chalcopyrite magnesium germanium arsenide, vacancy on the arsenic sublattice, growth conditions giving the lowest defect formation energy by r2SCAN with HSE06 band edges => E_form at the VBM (q = +3) 2.18 eV, E_form at the VBM (q = +2) 2.08 eV, E_form at the VBM (q = +1) 1.96 eV, E_form at the VBM (q = 0) 2.31 eV, E_form at the VBM (q = -1) 2.88 eV, E_form at the VBM (q = -2) 4.64 eV
NbNiOs (P6₃/mmc, no. 194) by r²SCAN => shear modulus G 126 GPa, elastic modulus 329 GPa
CdI2-type GeI2 (P-3m1) by r2SCAN+rVV10 shifted to the HSE06 gap => calculated optical absorption onset relative to E_g 0.20 eV, optical absorption edge at 10 μm⁻¹ (direct transitions only) 3.02 eV, linear absorption coefficient (direct transitions, 589 nm) 0.00 per μm, photovoltaic efficiency limit of a 0.5 μm film from direct optical transitions 7.7 %
TlCa₂PuBr₈ (P2/m, no. 10) by r2SCAN+rVV10 shifted to the HSE06 gap => refractive index at 589 nm at 8° to the c axis 1.83, index of refraction at 589 nm approximately perpendicular to the bc-plane 1.85, RI at 589 nm (along b) 1.86
cesium monouranate (Cmmm, no. 65), uniaxial strain ε = +3% along [100] by HSE => atomic volume 27.2 Å3/atom
C16H12O2S9 (P-1) by r2SCAN+rVV10 => heat of formation 0.01 eV/atom
HfNb₂Mn₃ (P4/mmm, no. 123) by r²SCAN => heat of formation 0.01 eV/atom
Ba₂CaSnSe₃S (Pm, no. 6) by PET-MAD-S 1.6 (machine-learned potential) => lowest zone-centre optic mode frequency (negative when imaginary) 24.30 cm^-1
LuCu₆O₈ (Fm-3m, no. 225) by r²SCAN => atomic volume 12.9 Å3/atom
AlInAs₂(112) [zincblende (110)] with a ZnSnAs₂(110) overlayer, coincidence cell 2 by r2SCAN+rVV10 with HSE06 band edges (remark: not checked against measurements) => hole barrier from ZnSnAs₂ into AlInAs₂ 0.29 eV, electron barrier from AlInAs₂ into ZnSnAs₂ -0.47 eV
AgIn2SbTe2 (Cmc21) by r2SCAN+rVV10 => E_hull 85 meV/atom, E_coh per atom 2.92 eV/atom, mass density 5.78 g/cm3, E_form (SOC) -0.204 eV/atom
Nb₄AuIn (Cmmm, no. 65) by r²SCAN => mean Bader atomic volume of niobium 17.2 Å^3, mean Bader atomic volume of gold 22.9 Å^3, mean Bader atomic volume of indium 18.5 Å^3
Na3AuS2 (R-3c) by r²SCAN => heat of formation -1.06 eV/atom
InNbWN4 (P4122) by r²SCAN => magnetic moment per atom 0.00 μ_B/atom
magnesium indium selenide (I-4, no. 82) by GGA-PBEsol => lowest zone-centre optic mode frequency (negative when imaginary) 63.48 cm^-1, isotropic average of the lattice thermal conductivity tensor at 300 K 3.347 W/(m K), basal-plane (⊥ c) lattice thermal conductivity at T = 300 K 2.910 W/(m K), lattice thermal conductivity κ_L along c at 300 K 4.221 W/(m K), average lattice thermal conductivity of the isotopically pure crystal at 300 K 3.395 W/(m K)
Ca8NiAu2 (C2/m) by r²SCAN => Ni 3d orbital occupancy per atom 9.2, Ni 3d-band center vs. E_F (occupied states) -1.38 eV, Au 5d orbital occupancy per atom 9.9, Au 5d-band center vs. E_F (occupied states) -4.80 eV
Pb-terminated PbTiO₃(100) (tetragonal perovskite type) covered by Cu₃Au(111) by r2SCAN+rVV10 with HSE06 band edges => n-type barrier height 1.38 eV
C10H10ClCrNO3 (P-1) by r2SCAN+rVV10 => valence-band separation E_v1 − E_v2 0.03 eV
Mo₃Ru₄Al (Cmmm, no. 65) by HSE12 => calculated band gap 0.00 eV
Na2NiCoF6 (P21/c) by HSE => calculated E_g (direct) 5.15 eV
filled skutterudite YbFe₄P₁₂ by r²SCAN => P 3p-band center vs. E_F (occupied states) -4.01 eV
KNa₄Br₅ (Immm, no. 71) by PET-OMat-S (machine-learned potential) => lowest zone-centre optic mode frequency (negative when imaginary) 36.04 cm^-1
BaPtF6 (R-3m) by HSE => calculated band gap 4.80 eV
nickel monosilicide (Imma, no. 74), lattice parameters set to NiAl values by HSE => calculated band gap 0.00 eV [experimental value: unstrained NiSi (Pnma): band gap = 0 eV (metallic, no gap)]